Simulation summary

formula, space group, functional, result
trigonal ReS₂Se₂W, P3m1, PBE+D3(BJ), unit cell volume (6 atoms) 109.3 Å³
tetragonal Nb₄Si₃W, I4/mcm, r²SCAN, unit cell volume 500.2 Å³; number of atoms in the cell 32